Task: estimate the LDA result for orthorhombic Cs2SiP2 (No. 72).
Answer: calculated bandgap 1.10 eV

Task: estimate the PBEsol+DMFT result for Hf4ZrMn5 (P4/mmm).
Answer: calculated bandgap 0.00 eV

Q: What does HISS give for the (010) surface of AgCdInS3 (Cm) (4.1 Å film)?
A: The calculated bandgap is 3.06 eV.

Task: estimate the r²SCAN result for orthorhombic Pt2Al3Si (No. 51).
Answer: calculated bandgap 0.00 eV

Q: What does HSE give for tolbachite (cupric chloride) (No. 12)?
A: The calculated bandgap is 2.92 eV.

Task: estimate the r²SCAN result for trigonal Ba2Sc3GaO8 (No. 143) (on the lattice of Ba2Al3GaO8).
Answer: calculated bandgap 3.69 eV

Q: What does r²SCAN give for orthorhombic YMgO (No. 64)?
A: The calculated bandgap is 0.00 eV.

Task: estimate the r²SCAN result for YSc2Ge (Pnma).
Answer: calculated bandgap 0.00 eV